Calculated properties

According to r²SCAN+SOC, valence-band holes in tetragonal Bi2Cu2O2TeS (space group No. 99) (remark: The undoped crystal's own electrons and holes change the coefficient by 10 μV/K or more up to 10²⁰ per cm³ at 300 K, up to 10²⁰ at 600 K and up to 10²¹ at 900 K, and the second set's often at heavier doping and lower temperature too. Those values hang on the gap, and on giving electrons and holes the same relaxation time. r2SCAN usually makes a gap too narrow. HSE06 gives these bands a gap of 0.27 eV) has a Seebeck coefficient at 900 K (doping 1e+19 per cm³) of 11 μV/K, a Seebeck coefficient at 900 K (doping 1e+20 per cm³) of 65 μV/K and a Seebeck coefficient at 900 K (doping 1e+21 per cm³) of 134 μV/K. According to r²SCAN with HSE06 band edges, N on O's site in Li2Pt(IO3)6 (space group P3) (site 3d at 0.53 0.39 0.32) has an emission width at 300 K (hole capture at charge -1) of 0.56 eV. According to r²SCAN+rVV10, hexagonal ordered In0.25Ga0.75Se (space group No. 186) (evaluated at temperature T = 600 K) has a lattice thermal conductivity of 5.0 W/(m K), an isotopically pure lattice thermal conductivity of 5.1 W/(m K), a lattice thermal conductivity in 100 nm grains of 3.5 W/(m K), a lattice thermal diffusivity of 3.2 mm²/s, an isochoric heat capacity of 1.59 MJ/(m³ K) and a heat capacity weighted anharmonic linewidth percent of frequency of 2.0. According to r²SCAN+SOC, C5H8NO8PSr2 (space group P-1) has a valence spin splitting of 0.00 meV, a valence spin splitting coefficient α of 0.00 eV Å, a conduction spin splitting of 0.00 meV and a conduction spin splitting coefficient α of 0.00 eV Å. At the DFT-r2SCAN level, TlPbTa3O7(TeO3)F2 (space group P212121) shows a calculated band gap of 3.8 eV. At the r²SCAN+rVV10 level, orthorhombic BiSn2Te3 (space group No. 71) shows a colour CIELAB (L*) of 89, a colour CIELAB (a*) of 1, a colour CIELAB (b*) of -2 and a colour CIELAB (C*) of 2. At the DFT-r2SCAN level, triclinic Rb2Li2GeO4 (space group No. 2) (evaluated at temperature T = 300 K) shows a median free path (heat carriers) of 14 nm, a median speed (heat carriers) of 2.4 km/s and a median lifetime (heat carriers) of 5.5 ps. At the DFT-r2SCAN level, an orthorhombic LaSi(100) slab (space group No. 63) (terminated by LaSi over LaSi) shows a tensile surface stress averaged over directions of 0.6 N/m.